formula & symmetry & system & theory & result \\
\hline
orthorhombic ZnBaGeSe$_{4}$ & Ama2 & (010) surface, terminated by Se over GeSe$_{2}$ (out of ZnGeSe$_{2}$), Zn (out of ZnGeSe$_{2}$), Se and 2 Ba & r2SCAN+rVV10 & Se surface-atom displacement along the outward normal, referenced to the slab center -0.14 angstrom \\
P-3m1 MgBe2N2(0001) on Cmcm Ta3N5(001) & - & - & r2SCAN+rVV10 & ideal work of separation (W$_{sep}$) 1.69 J m⁻²; shortest distance across the interface 1.67 angstrom; interfacial dipole -0.392 eV \\